{"compound": "Cs₂F₆Hf", "space_group": "P3̄m1", "method": "G0W0 with the Bethe-Salpeter equation (from r2SCAN)", "calculated optical band gap (G0W0-BSE) [eV]": 9.33, "G0W0-BSE energy of the first direct exciton [eV]": 9.33, "calculated binding energy of the exciton associated with the optical gap [eV]": 2.51}
{"compound": "Fe(SeO3)F", "space_group": "P21/c", "system": "at 300 K", "method": "r2SCAN+U", "size of cubic forces relative to harmonic forces in per cent for classical thermal motion": 16, "percentage of the inverse lifetime of heat-carrying phonons due to four-phonon collisions": 11, "100 × κC/(κP + κC)": 9}